With GGA-PBE, we obtain for TiNb (Pm-3m, cubic) a conventional cell volume of 34.91 Å³ and a number of atoms in the cell of 2.
With BEEF-vdW, we obtain for Hg2Ca3AsP3 (Cm, monoclinic) a conventional cell volume (Z = 2) of 426.6 Å³ and a volume per atom of 23.70 Å³.
With r²SCAN, we obtain for Nb2TaN3 (R32, rhombohedral) a conventional cell volume (hexagonal axes, Z = 3) of 194.9 Å³ and a volume per atom of 10.83 Å³.
With r²SCAN, we obtain for VTa2 (P4/mmm, tetragonal) a conventional cell volume (6 atoms) of 99.05 Å³.